sodium lanthanum sulfate in P-1 / hybrid DFT (HSE06) / magnetic moment: 0.00 μ_B/atom
Fe3Se5Ta in P-1 / r²SCAN+rVV10 / magnetic moment: 0.02 μ_B/atom
GeMn3Te4 in I-42m, using the Cu3GeTe4 cell parameters / r²SCAN+rVV10 / magnetic moment: 1.64 μ_B/atom
Rh2BiSb in P-6m2 / DFT (PBEsol) / magnetic moment: 0.00 μ_B/atom